* hexagonal AlInTi4C2 in P-6m2: phonons alone in PBEsol, at 300 K electron mean free path at 300 K 17.3 nm
* γ-titanium aluminide: phonons alone in PBEsol, at 300 K electron mean free path at 300 K 5.3 nm